* La-Ni-Pd-Sn compound La₃NiPd₂Sn₃ in P-62m, No. 189: r2SCAN vibrational entropy (50 K) 56.7 J/(mol K), vibrational entropy (100 K) 160.2 J/(mol K), vibrational entropy (200 K) 299.7 J/(mol K), vibrational entropy (298 K) 386.1 J/(mol K), vibrational entropy (600 K) 540.9 J/(mol K), vibrational entropy (1000 K) 655.2 J/(mol K)
* Ti2RhPtGa2 in P-6m2: r2SCAN energy above hull 27 meV/atom, cohesive energy 5.19 eV/atom, states at Fermi level 0.62 per eV per atom, unenhanced Sommerfeld coefficient 8.76 mJ/(mol K²), density 9.86 g/cm³, formation energy with spin-orbit coupling -0.828 eV/atom
* Ca-Pd-Sn compound CaPdSn₂ in Cmcm, No. 63, at 2 GPa: PBEsol+DMFT electronic heat capacity coefficient γ 2.820 mJ/(mol K²)
* TaNb5Cd4 in Cmmm: PBEsol+DMFT electronic heat capacity coefficient γ 13.52 mJ/(mol K²)
* nickel phosphorus triselenide (NiPSe3) in C2/m, No. 12: r²SCAN+rVV10 isochoric heat capacity (50 K) 36.0 J/(mol K), isochoric heat capacity (100 K) 75.0 J/(mol K), isochoric heat capacity (200 K) 103.5 J/(mol K), isochoric heat capacity (298 K) 113.5 J/(mol K), isochoric heat capacity (600 K) 121.5 J/(mol K), isochoric heat capacity (1000 K) 123.5 J/(mol K)
* Mg-Ag-Au compound Mg₄AgAu₃ in R-3m, No. 166: r2SCAN energy above hull 1 meV/atom, cohesive energy 3.02 eV/atom, states at Fermi level 0.28 per eV per atom, unenhanced Sommerfeld coefficient 5.28 mJ/(mol K²), density 9.38 g/cm³, formation energy with spin-orbit coupling -0.530 eV/atom
* K2U2ZrS6 in C2/m: r²SCAN+rVV10 energy above hull 31 meV/atom, cohesive energy 5.28 eV/atom, states at Fermi level 0.13 per eV per atom, unenhanced Sommerfeld coefficient 3.3 mJ/(mol K²), density 4.63 g/cm³, formation energy with spin-orbit coupling -1.788 eV/atom
* Ti-Cu-Zn compound TiCu₂Zn in P4/mmm, No. 123: PBEsol+DMFT electronic heat capacity coefficient γ 9.608 mJ/(mol K²)
* Sc-Pd-Cu compound ScPd₁₄Cu in P4/mmm, No. 123: r2SCAN energy above hull 14 meV/atom, cohesive energy 4.32 eV/atom, states at Fermi level 1.18 per eV per atom, unenhanced Sommerfeld coefficient 44.3 mJ/(mol K²), density 11.12 g/cm³
* CaZnGaAl2 in I4mm: r2SCAN energy above hull 0.0 meV/atom, cohesive energy 3.13 eV/atom, states at Fermi level 0.19 per eV per atom, unenhanced Sommerfeld coefficient 2.25 mJ/(mol K²), density 3.97 g/cm³
* YZrCo6B4 in Pmmm: r²SCAN+DMFT at 600 K with a fixed double counting magnetic ions' share of the states at the poorer edge of the gap by DMFT, taken as 0 if there is no gap or a wide band sets it 0.00 %, electronic heat capacity coefficient by DMFT 17 mJ/(mol K²)
* nickel tin antimonide Ni₂SnSb in P-6m2, No. 187: PBEsol+DMFT electronic heat capacity coefficient γ 6.324 mJ/(mol K²)
* Nb-Pd compound NbPd₂ in Immm, No. 71, +2% uniaxial strain parallel to [100]: PBEsol+DMFT electronic heat capacity coefficient γ 4.422 mJ/(mol K²)
* Zr-Rh-Pd compound Zr₂RhPd in Pmc2₁, No. 26: r2SCAN energy above hull 0.0 meV/atom, cohesive energy 6.01 eV/atom, states at Fermi level 0.74 per eV per atom, unenhanced Sommerfeld coefficient 7.00 mJ/(mol K²), density 8.78 g/cm³
* rock-salt SnTe in Fm-3m: PET-OMAD-S (machine-learned potential) mean linear thermal expansion coefficient at 300 K 15.87 10⁻⁶/K, mean Grüneisen parameter at 300 K 1.568, heat capacity at constant pressure at 300 K 50.30 J/(mol K), entropy at 298.15 K 99.94 J/(mol K) [observed: linear thermal expansion coefficient = 21.3 10⁻⁶/K (298 K), heat capacity = 12.422 cal/(mol K) (298 K), standard entropy = 98.7 J/(mol K) (298 K)]
* Ti₄CN₂ in Cmcm, No. 63: PBEsol+DMFT at 600 K with a fixed double counting magnetic ions' share of the states at the poorer edge of the gap by DMFT, taken as 0 if there is no gap or a wide band sets it 0.00 %, electronic heat capacity coefficient by DMFT 5.74 mJ/(mol K²)
* Ca-Mg-Zn-In compound Ca₂MgZn₄In₃ in P-4m2, No. 115: r2SCAN energy above hull 97 meV/atom, cohesive energy 2.19 eV/atom, states at Fermi level 0.40 per eV per atom, unenhanced Sommerfeld coefficient 9.5 mJ/(mol K²), density 5.27 g/cm³
* Dy2InGe2 in P4/mbm: r2SCAN energy above hull 0.0 meV/atom, states at Fermi level 0.44 per eV per atom, unenhanced Sommerfeld coefficient 5.20 mJ/(mol K²), density 8.63 g/cm³
* Ga₄PAs₂Sb in R3m, No. 160: PET-OMAD-S (machine-learned potential) entropy at 298.15 K 265.92 J/(mol K)
* ordered SrIn₀.₅Ga₀.₅ in P2₁/m, No. 11: r2SCAN energy above hull 22 meV/atom, cohesive energy 2.72 eV/atom, states at Fermi level 0.14 per eV per atom, unenhanced Sommerfeld coefficient 0.68 mJ/(mol K²), density 4.48 g/cm³
* Y-Mg-Ni compound YMgNi₄ in F-43m, No. 216: r2SCAN isochoric heat capacity (50 K) 28.8 J/(mol K), isochoric heat capacity (100 K) 85.2 J/(mol K), isochoric heat capacity (200 K) 127.8 J/(mol K), isochoric heat capacity (298 K) 139.2 J/(mol K), isochoric heat capacity (600 K) 147.0 J/(mol K), isochoric heat capacity (1000 K) 148.8 J/(mol K)
* La3Bi in Pm-3m: r²SCAN+rVV10 energy above hull 66 meV/atom, cohesive energy 4.44 eV/atom, states at Fermi level 1.22 per eV per atom, unenhanced Sommerfeld coefficient 11.48 mJ/(mol K²), density 8.15 g/cm³, formation energy with spin-orbit coupling -0.609 eV/atom
* Cu2P in Fm-3m: PET-OMAD-S (machine-learned potential) lowest optical phonon at the zone centre (negative if imaginary) 150.5 cm⁻¹, mean linear thermal expansion coefficient at 300 K 14.94 10⁻⁶/K, mean Grüneisen parameter at 300 K 1.964, heat capacity at constant pressure at 300 K 70.92 J/(mol K), entropy at 298.15 K 95.10 J/(mol K)
* Pd-Cu-In compound Pd₈CuIn₂ in C2/m, No. 12: r2SCAN energy above hull 62 meV/atom, cohesive energy 4.10 eV/atom, states at Fermi level 0.40 per eV per atom, unenhanced Sommerfeld coefficient 10.4 mJ/(mol K²), density 11.14 g/cm³
* titanium carbide Ti₆C₅ in C2/m, No. 12: r2SCAN energy above hull 0.0 meV/atom, cohesive energy 7.00 eV/atom, states at Fermi level 0.27 per eV per atom, unenhanced Sommerfeld coefficient 6.9 mJ/(mol K²), density 4.72 g/cm³
* ErAg2In in Fm-3m: r2SCAN energy above hull 0.0 meV/atom, states at Fermi level 0.33 per eV per atom, unenhanced Sommerfeld coefficient 3.08 mJ/(mol K²), density 10.09 g/cm³
* Heusler ScNi₂Al: r²SCAN, quasi-harmonic to first order, at constant pressure, with the electrons' part, if any heat capacity at constant pressure at 300 K by r2SCAN 95.2 J/(mol K)
* palladium silver germanide Pd₂AgGe in P4/mmm, No. 123: PBEsol+DMFT (remark: doubtful: the k-mesh, or the interpolation on it, may be too coarse) electronic heat capacity coefficient γ 6.892 mJ/(mol K²)
* Y-Ni-Ru compound Y₂NiRu in P4/mmm, No. 123: r2SCAN energy above hull 0.0 meV/atom, cohesive energy 5.15 eV/atom, states at Fermi level 0.37 per eV per atom, unenhanced Sommerfeld coefficient 3.52 mJ/(mol K²), density 7.24 g/cm³
* Pu-Mg-Rh compound PuMg₃Rh₄ in P4/mmm, No. 123: r2SCAN energy above hull 11 meV/atom, cohesive energy 4.34 eV/atom, states at Fermi level 0.46 per eV per atom, unenhanced Sommerfeld coefficient 8.56 mJ/(mol K²), density 9.41 g/cm³, formation energy with spin-orbit coupling -0.606 eV/atom
* CsCrV2O7 in P2/c: r²SCAN+U vibrational entropy (50 K) 19 J/(mol K), vibrational entropy (100 K) 58 J/(mol K), vibrational entropy (200 K) 141 J/(mol K), vibrational entropy (298 K) 213 J/(mol K), vibrational entropy (600 K) 373 J/(mol K), vibrational entropy (1000 K) 505 J/(mol K)
* Zr-V-W-Fe compound Zr₄V₃WFe₄ in Amm2, No. 38: r2SCAN energy above hull 19 meV/atom, cohesive energy 5.39 eV/atom, states at Fermi level 0.71 per eV per atom, unenhanced Sommerfeld coefficient 20.2 mJ/(mol K²), density 7.97 g/cm³, formation energy with spin-orbit coupling -0.104 eV/atom